DFT results

According to HSE06 hybrid DFT, Ni2FePt2Si2 (space group C2/m) has a conventional cell volume of 178.8 Å³ and a number of atoms in the cell of 14.
According to r2SCAN meta-GGA, Ga2NiRhLa (space group I-4m2) has a unit cell volume of 182.2 Å³ and a number of atoms in the cell of 10.